Formula, Symmetry, Functional, Result
orthorhombic IrCdLi₂F₈, Cmmm, r2SCAN meta-GGA, energy above hull 59 meV/atom; cohesive energy 3.90 eV/atom; density 5.34 g/cm³; formation energy with spin-orbit coupling -2.381 eV/atom
triclinic NbZrLi₄Te₂O₁₂, P1, r2SCAN meta-GGA, resistivity times mean free path along worst axis 51.8 ×10⁻¹⁶ Ω m²